DFT results

formula, space group, method, result
Ir3Pt2P2, C2/c, r²SCAN+rVV10, unit cell volume 405.7 Å³; number of formula units Z 4
CsGaC2O6, P-1, MACE-MPA-0 (machine-learned potential), volume of the unit cell (10 atoms) 141.9 Å³
In4Ag2Ti, "P4/mmm, #123", DFT-r2SCAN, unit-cell volume 148.2 Å³; number of atoms in the cell 7
hafnyl nitrate (HfO(NO3)2), "R-3, #148", r²SCAN+rVV10, "cell volume V (hexagonal axes, 180 atoms) 2470 Å³"